tetragonal Sc$_{4}$Ru$_{3}$Au in No. 123
functional: DFT (r2SCAN)
energy above hull: 14 meV/atom
cohesive energy: 5.50 eV/atom
states at Fermi level: 0.41 per eV per atom
unenhanced Sommerfeld coefficient: 7.84 mJ/(mol K²)
density: 8.35 g/cm³
formation energy with spin-orbit coupling: -0.702 eV/atom